DFT results

PBE+U gives Na2Ni2O3 [P21/c] a total spin moment per formula unit of 0.00 μB.